Within r2SCAN+rVV10 shifted to the HSE06 gap, Na2 Pa1 S6 Y2 (C2/m, monoclinic) is found to have a calculated absorption onset energy minus bandgap of 0.06 eV, a direct absorption onset at α = 10 μm⁻¹ of 4.65 eV, an absorption coefficient at 589 nm from direct transitions of 6.4 per μm and an ideal solar conversion efficiency of a 0.5 micron thick PV cell without phonon-assisted absorption of 21.4 %.
Within r2SCAN+rVV10 shifted to the HSE06 gap, Br4 Pd4 Te3 (P-1, triclinic) is found to have a calculated absorption onset energy minus bandgap of 0.20 eV, a direct absorption onset at α = 10 μm⁻¹ of 1.83 eV, an absorption coefficient at 589 nm from direct transitions of 21 per μm and an ideal solar conversion efficiency of a 0.5 micron thick PV cell without phonon-assisted absorption of 26.6 %.
Cr1 F5 In2 (C2/m, monoclinic) was studied in r2SCAN+U+rVV10 shifted to the HSE06 gap, where its calculated absorption onset energy minus bandgap equals 0.13 eV, its direct absorption onset at α = 10 μm⁻¹ equals 3.19 eV, its absorption coefficient at 589 nm from direct transitions equals 0.00 per μm and its ideal solar conversion efficiency of a 0.5 micron thick PV cell without phonon-assisted absorption equals 7.5 %.
ZrSnS4 (Pmn21) was studied in r2SCAN+rVV10 shifted to the HSE06 gap, where its calculated absorption onset energy minus bandgap equals 0.80 eV, its direct absorption onset at α = 10 μm⁻¹ equals 2.36 eV, its absorption coefficient at 589 nm from direct transitions equals 7.8 per μm and its ideal solar conversion efficiency of a 0.5 micron thick PV cell without phonon-assisted absorption equals 13.7 %.